When Fm-3m TiN(100) on Fm-3m Mg2Ge(111) is calculated with r2SCAN+rVV10 with HSE06 band edges (remark: this method failed a lab check: a barrier's change between two metals on one substrate), the electron barrier is 0.142 eV and the hole barrier is 0.280 eV.

When Tl3Cu3Ta2S8 (C2) is calculated with r2SCAN+rVV10 and r2SCAN, the largest shear thickness coupling k2 is 0.8 %, the largest clamped film e31f is 0.23 C/m² and the largest harvesting figure is 0.34 GPa.